Cl3EuFr (I4/mcm) | r2SCAN+rVV10 | cell volume 692.8 Å³ | number of atoms in the cell 20
BiEu2InO7 (Imma) | DFT (r2SCAN) | cell volume (Z = 4) 611.6 Å³
AgHg2InSe4 (Cm) | r2SCAN+rVV10 | cell volume 450.4 Å³ | number of formula units Z 2
Ag5Ba2Y2Zn3 (P1) | PET-OMat-S (machine-learned potential) | cell volume (Z = 1) 305.3 Å³
N2TaW (P3m1) | vdW-DF-C09 | cell volume 98.41 Å³ | number of atoms in the cell 8 | volume per atom 12.30 Å³
NiPTe3 (R-3) | rev-vdW-DF2 | cell volume (hexagonal axes, 30 atoms) 717.9 Å³
Ge2Hf2Ta (P4/mbm) | hybrid DFT (HSE06) | cell volume (Z = 2) 178.9 Å³ | volume per atom 17.89 Å³
Mg4O5Zn (Immm) | DFT (r2SCAN) | cell volume 186.9 Å³ | number of formula units Z 2
delafossite copper indium oxide | PET-OMat-S+D3(BJ) (machine-learned potential) | cell volume (hexagonal axes) 166.9 Å³ | number of formula units Z 3
iron (Fm-3m) | MACE-MPA-0 (machine-learned potential) | cell volume 41.17 Å³ | number of atoms in the cell 4
N2SeZr2 (P6_3/mmc) | HISS | cell volume 150.5 Å³ | number of formula units Z 2 | volume per atom 15.05 Å³
C2Ge4PbSi4Sn (Cm) | SevenNet-0 (machine-learned potential) | cell volume 494.9 Å³ | number of atoms in the cell 24 | volume per atom 20.62 Å³